Calculated properties

When Co1 In5 Pd4 in P4/mmm, no. 123 is calculated with PBEsol+DMFT, the linear specific heat coefficient γ is 18.59 mJ/(mol K²).

We ran PBEsol+DMFT on Cu3 Rh2 in R3̄m, no. 166 (at the lattice parameters of Au₂Cu₃) and found that its linear specific heat coefficient γ is 33.255 mJ/(mol K²).